Simulation summary

We ran r²SCAN on Ir3VLa2P4 (P-4m2) and found that its formation energy relative to the convex hull is 24 meV atom⁻¹, its E_coh is 5.91 eV per atom, its density of states at the Fermi energy is 0.37 per eV per atom, its bare electronic specific heat coefficient γ is 8.6 mJ/(mol K²), its ρ_calc is 9.86 g/cm³ and its formation energy with SOC is -1.153 eV per atom. We ran r2SCAN+rVV10 on AgS4 (C2/m) and found that its formation energy relative to the convex hull is 110 meV atom⁻¹, its E_coh is 3.04 eV per atom, its density of states at the Fermi energy is 0.19 per eV per atom, its bare electronic specific heat coefficient γ is 2.20 mJ/(mol K²) and its ρ_calc is 3.33 g/cm³. When Pt4CuZn (P4/mmm) is calculated with r²SCAN, the formation energy relative to the convex hull is 36 meV atom⁻¹, the E_coh is 4.95 eV per atom, the density of states at the Fermi energy is 0.62 per eV per atom, the bare electronic specific heat coefficient γ is 8.76 mJ/(mol K²), the ρ_calc is 17.6 g/cm³ and the formation energy with SOC is -0.257 eV per atom. We ran r²SCAN on ZnPd9Sc2 (P4/mmm) and found that its formation energy relative to the convex hull is 21 meV atom⁻¹, its E_coh is 4.55 eV per atom, its density of states at the Fermi energy is 0.77 per eV per atom, its bare electronic specific heat coefficient γ is 21.7 mJ/(mol K²) and its ρ_calc is 10.06 g/cm³. When Ti2CTe (R3m) is calculated with r²SCAN, the formation energy relative to the convex hull is 126 meV atom⁻¹, the E_coh is 5.61 eV per atom, the density of states at the Fermi energy is 0.23 per eV per atom, the bare electronic specific heat coefficient γ is 2.16 mJ/(mol K²), the ρ_calc is 6.47 g/cm³ and the formation energy with SOC is -0.796 eV per atom. When ThPd2Si2 (I4/mmm) is calculated with r²SCAN, the formation energy relative to the convex hull is 0.0 meV atom⁻¹, the E_coh is 5.66 eV per atom, the density of states at the Fermi energy is 0.42 per eV per atom, the bare electronic specific heat coefficient γ is 5.00 mJ/(mol K²), the ρ_calc is 9.32 g/cm³ and the formation energy with SOC is -0.964 eV per atom. When Mg2Pd5Zn (Pbam) is calculated with r²SCAN, the formation energy relative to the convex hull is 0.0 meV atom⁻¹, the E_coh is 3.79 eV per atom, the density of states at the Fermi energy is 0.26 per eV per atom, the bare electronic specific heat coefficient γ is 4.88 mJ/(mol K²) and the ρ_calc is 8.99 g/cm³. When FeVGe (C2/m) is calculated with r²SCAN, the formation energy relative to the convex hull is 103 meV atom⁻¹, the E_coh is 4.56 eV per atom, the density of states at the Fermi energy is 0.60 per eV per atom, the bare electronic specific heat coefficient γ is 4.26 mJ/(mol K²) and the ρ_calc is 7.68 g/cm³.